First-principles data

formula, symmetry, case, functional, remark, result
beta-Si3N4, -, mobile electrons, r²SCAN+SOC, -, maximum PF/τ at 300 K with a Seebeck coefficient of at least 100 μV/K in magnitude 5.7 ×10¹⁰ W/(m K² s)
Y4Se3O4, Amm2, -, LDA, -, volume 17.1 Å³ per atom
Sr8Ru3N8, C2/m, -, r2SCAN, -, bulk modulus K 68 GPa
Mg2GeS4, Pnma, -, r2SCAN, -, c_V(298 K) 0.620 kJ/(kg K)
Ga3V, I4/mmm, -, r2SCAN, -, first-neighbor distance r(Ga–Ga) 2.62 angstrom; shortest V–Ga bond length 2.62 angstrom
Zr4PTe4, C2/m, -, r²SCAN+rVV10, -, "plasma energy ħω_p 2.15 eV; v_F,rms 3.79 ×10⁵ m/s; ρλ 46.0 ×10⁻¹⁶ Ω m²; plasma frequency along the direction where it is lowest 0.74 eV; maximum plasma frequency 3.48 eV; product of resistivity and electron mean free path along the most favourable axis 19.6 ×10⁻¹⁶ Ω m²"
ordered Mg0.75Zn0.25S, P-43m, "Zn on the S site, under the most favorable growth conditions for the defect", r²SCAN with HSE06 band edges, further charges may be stable, formation energy with the Fermi level at midgap 2.90 eV
NaTlS2O7, P-1, -, r2SCAN, -, mean atoms-in-molecules (AIM) basin volume for Na 8.7 Å^3; mean atoms-in-molecules (AIM) basin volume for Tl 29.3 Å^3; mean atoms-in-molecules (AIM) basin volume for S 3.8 Å^3; mean atoms-in-molecules (AIM) basin volume for O 16.5 Å^3
Bi2AlBaLi, I-4m2, -, r²SCAN+rVV10, -, Bader partial charge averaged over Li sites 0.86 e; Bader partial charge averaged over Ba sites 1.32 e; Bader partial charge averaged over Al sites 1.18 e; Bader partial charge averaged over Bi sites -1.68 e
TaTi5, Cmmm, -, r2SCAN, doubtful: it includes the strain energy of another functional's geometry, formation energy from the elements 0.14 eV/atom
Mn2Fe5In, I4/mmm, on the lattice of Mn2Fe5Al, PBEsol, doubtful, magnetization M 1.21 μ_B/atom
Na2NiSe2O6, P-3, -, r²SCAN+U, -, occupation n_3d per Ni atom 8.2; mean energy of the filled nickel 3d states measured from the valence band edge -2.56 eV; occupation n_4p per Se atom 2.2; mean energy of the filled selenium 4p states measured from the valence band edge -4.98 eV; occupation n_2p per O atom 5.0; mean energy of the filled oxygen 2p states measured from the valence band edge -2.74 eV
Ca2AgGe3, Fmmm, -, r2SCAN, -, "plasma energy ħω_p 2.00 eV; v_F,rms 4.59 ×10⁵ m/s; ρλ 58.8 ×10⁻¹⁶ Ω m²; plasma frequency along the direction where it is lowest 1.62 eV; maximum plasma frequency 2.38 eV; product of resistivity and electron mean free path along the most favourable axis 42.5 ×10⁻¹⁶ Ω m²"
YOF, Pnma, "F self-interstitial, under the most favorable growth conditions for the defect", r²SCAN with HSE06 band edges, further charges may be stable, formation energy at the VBM for charge state 0 2.27 eV; formation energy at the VBM for charge state -1 3.44 eV
C14H14CdCl2N2O, P-1, -, r²SCAN+rVV10, -, main component V_zz of the EFG tensor at Cd 12.3 ×10²¹ V/m²; η of the EFG at Cd 0.90; main component V_zz of the EFG tensor at O 16.4 ×10²¹ V/m²; η of the EFG at O 0.64; O NQCC (absolute value) 10.1 MHz; frequency of the uppermost O NQR line 2.84 MHz
Sn2TiZrSe2, P4mm, at a pressure of 1 GPa, N12, -, volume 20.2 Å³ per atom